First-principles data

| Compound | Space group | Theory | Result |
|---|---|---|---|
| cubic Na3ScI6 | Fm-3m, #225 | PET-MAD-S 1.6 (machine-learned potential) | unit-cell volume (40 atoms) 1645 Å³; volume per atom 41.12 Å³ |
| Sc3YGaN5 | Imm2 | PBEsol | unit cell volume 230.5 Å³; number of atoms in the cell 20 |